Calculated properties

## GaIr5Hf2B2 (space group P4/mbm, tetragonal)
r²SCAN results
Hf 5d projected DOS at the Fermi level (states/eV per Hf atom): 0.38
Ir 5d projected DOS at the Fermi level (states/eV per Ir atom): 0.26
Ga 4s projected DOS at the Fermi level (states/eV per Ga atom): 0.046
Ga 4p projected DOS at the Fermi level (states/eV per Ga atom): 0.088
B 2p projected DOS at the Fermi level (states/eV per B atom): 0.11

## GdSI (space group Pmmn)
r2SCAN+rVV10 results
I a-axis RMS displacement at 298 K: 0.116 angstrom
I rms displacement from equilibrium along b, ⟨u_b²⟩^(1/2), at 298 K: 0.242 angstrom
rms displacement of I along c at 298 K: 0.134 angstrom